Simulation summary

With r²SCAN, we obtain for a ReCrSrO6(0001) slab [P312] a surface ionisation energy of 3.06 eV.

Calculations on a Ru3Sr2O8(110) slab [C2/m] (top layer O, then O and Sr, from the bulk band edges) with r²SCAN yield a surface ionisation energy of 3.82 eV.